DFT results

| formula | space group | method | remark | result |
|---|---|---|---|---|
| Al2NP | R3m | PBEsol | - | volume of the conventional unit cell (hexagonal axes) 179.3 Å³; number of formula units Z 3 |
| rhombohedral BiInF6 | R-3 | GAM | doubtful: it relaxed to a cell whose proportions differ from the given one's by over 8% | volume of the conventional unit cell (hexagonal axes, Z = 3) 453.8 Å³ |
| CsCl-type CsI | Pm-3m | PBEsol | - | volume of the conventional unit cell (Z = 1) 91.49 Å³; volume per atom 45.74 Å³ |
| tetragonal Fe4Si | I4/m | r2SCAN | - | volume of the conventional unit cell (Z = 2) 116.1 Å³ |